When PtS (cooperite, P42/mmc) is measured, the formation enthalpy is -81.6 kJ/mol, or -0.423 eV/atom. Calculations on PtS in F4̄3m with RPA@r²SCAN yield an energy of formation of 0.1 eV per atom.
Calculations on AuNb₃ in Cmmm with DFT-r2SCAN yield an energy of formation of -0.1 eV per atom.
Calculations on PdMg₃Sc₃Ge₂ in P6̄2m with DFT-r2SCAN yield an energy of formation of -0.7 eV per atom.
As measured, S (monoclinic, P21/c) has a formation enthalpy of 0.297 kJ/mol (298 K, relative to rhombic sulfur). With r²SCAN+rVV10, we obtain for α-S in Fddd an energy of formation of 0.0 eV per atom.
With DFT-HSE06, we obtain for Zr3CuP in Cmcm an energy of formation of -0.7 eV per atom.
Calculations on Y4Ge2SeS in R3m with DFT-PBEsol yield an energy of formation of -1.4 eV per atom.
With DFT-r2SCAN, we obtain for In₃AgSr₄ in P4/mmm an energy of formation of -0.5 eV per atom.
Calculations on NaIr(SO4)2 in C2/m with r²SCAN+rVV10 yield an energy of formation of -1.4 eV per atom.